Computed values

NiW2B2 (Immm, orthorhombic); DFT (r2SCAN); B–B nearest-neighbor distance 1.85 Å; shortest Ni–B bond length 2.09 Å; shortest W–B bond length 2.32 Å
CdHfSiO5 (C2/c); DFT (r2SCAN); shortest Si–O bond length 1.63 Å; shortest Hf–O bond length 2.03 Å; shortest Cd–O bond length 2.13 Å
Y6NSe3S2 (C2/m, monoclinic); DFT (r2SCAN); shortest Y–N bond length 2.49 Å; shortest Y–S bond length 2.71 Å; shortest Y–Se bond length 2.88 Å
YTl2KCl6 (P21/c, monoclinic); r2SCAN+rVV10; shortest Y–Cl bond length 2.63 Å; shortest K–Cl bond length 3.02 Å; shortest Tl–Cl bond length 3.09 Å
K2NiF4-type Ca2GeO4 (I4/mmm); DFT (r2SCAN); shortest Ge–O bond length 1.87 Å; shortest Ca–O bond length 2.26 Å
Zn5Ru5Y2 (Pmmm, orthorhombic); DFT (r2SCAN); Ru–Ru nearest-neighbor distance 2.51 Å; shortest Ru–Zn bond length 2.55 Å; Zn–Zn nearest-neighbor distance 2.60 Å; shortest Y–Zn bond length 3.01 Å
RbBi5Te8 (C2/m); r2SCAN+rVV10; shortest Bi–Te bond length 3.06 Å; shortest Rb–Te bond length 4.03 Å
Rb4GeS4 (P42/nmc, tetragonal); r2SCAN+rVV10; shortest Ge–S bond length 2.23 Å; shortest Rb–S bond length 3.34 Å
NpPaLi2S4 (P2/m, monoclinic); DFT (r2SCAN); shortest Li–S bond length 2.71 Å; shortest Pa–S bond length 2.75 Å; shortest Np–S bond length 2.81 Å
MgFeCoP2 (I-4m2); DFT (r2SCAN); shortest Co–P bond length 2.18 Å; shortest Fe–P bond length 2.18 Å; shortest Mg–P bond length 2.86 Å
HgAc2O4 (C2/m, monoclinic); DFT (r2SCAN); shortest Hg–O bond length 1.98 Å; shortest Ac–O bond length 2.47 Å
Ag5In2O6 (P-31m); DFT (r2SCAN); shortest Ag–O bond length 2.06 Å; shortest In–O bond length 2.17 Å
U2ErO2S3 (I4/mmm, tetragonal); DFT (r2SCAN); shortest U–O bond length 2.34 Å; shortest Er–S bond length 2.67 Å
PdBi2O5 (Pnma, orthorhombic); DFT (r2SCAN); shortest Pd–O bond length 1.94 Å; shortest Bi–O bond length 2.11 Å
Rb2Ac2PaSe6 (C2/m); r2SCAN+rVV10; shortest Pa–Se bond length 2.88 Å; shortest Ac–Se bond length 3.10 Å; shortest Rb–Se bond length 3.46 Å
RhCaGeSi2 (I4mm, tetragonal); DFT (r2SCAN); shortest Rh–Si bond length 2.35 Å; shortest Rh–Ge bond length 2.45 Å; shortest Ca–Ge bond length 3.09 Å